Compound & Symmetry & Functional & Remark & Bulk-to-shear modulus ratio & Longitudinal wave velocity [km/s] & Transverse sound velocity [km/s] & Mean sound speed [km/s] & θ$_{Debye}$ [K] & Theoretical minimum κ$_{L}$ [W/(m K)] \\
\hline
Sr2Pd4P3 & I-4m2 & DFT (r2SCAN) & metallic, and in good metals electrons carry most of the heat & 2.49 & 4.90 & 2.51 & 2.81 & 313 & 0.77 \\